{"formula": "Ag1 Cu1 Hg1 S4 Si1", "sg": "Pc", "xc": "r²SCAN", "E_f [eV per atom]": -0.46}
{"formula": "Co1 In1 Sn3", "sg": "C2/m", "xc": "r²SCAN", "PDOS(E_F) of cobalt 3d orbitals per eV per atom of Co": 0.60, "PDOS(E_F) of indium 5s orbitals per eV per atom of In": 0.064, "PDOS(E_F) of indium 5p orbitals per eV per atom of In": 0.23, "PDOS(E_F) of tin 5s orbitals per eV per atom of Sn": 0.051, "PDOS(E_F) of tin 5p orbitals per eV per atom of Sn": 0.30}
{"formula": "Bi1 Na2 O6 Ta1", "sg": "R3", "xc": "r²SCAN", "E_f [eV per atom]": -2.04}
{"formula": "BaAs2P", "sg": "C2/m", "xc": "HSE", "calculated band gap [eV]": 0.91}
{"formula": "Fe2 Ni3 Zn1", "sg": "P4/mmm", "xc": "r²SCAN", "Fe local moment [μB]": 3.00, "Zn local moment [μB]": -0.03}
{"formula": "cubic YN(100) on top of rhombohedral CdCN2(01-12)", "xc": "r²SCAN+rVV10", "work of separation W_sep [J m-2]": 1.21, "minimum distance across the interface d_min [Å]": 2.40, "interface dipole barrier [eV]": -0.57}
{"formula": "monoclinic ZrMo2O8", "sg": "C2/c", "case": "absolute temperature 300 K", "xc": "r²SCAN", "median mean free path of heat-carrying phonons [nm]": 6.8, "median group velocity of heat-carrying phonons [km/s]": 2.6, "τ_median of heat-conducting phonons [ps]": 3.3}
{"formula": "tetragonal CdGeAs2(100)/tetragonal AlInAs2(001) [zincblende (100)] interface, fit 4", "xc": "r²SCAN+rVV10 with HSE06 band edges", "remark": "not checked against measurements", "ΔE_v (film relative to the substrate) [eV]": 0.26, "ΔE_c (film relative to the substrate) [eV]": -0.69}